Computed values

zirconium tin phosphide (Zr₅SnP₂) (I4/mcm) | DFT-r2SCAN | unit-cell volume (32 atoms): 630.4 Å³ | volume per atom: 19.70 Å³
ZnBeSiO4 (R3) | DFT-HSE06 | volume of the unit cell (hexagonal axes): 1319 Å³ | number of atoms in the cell: 126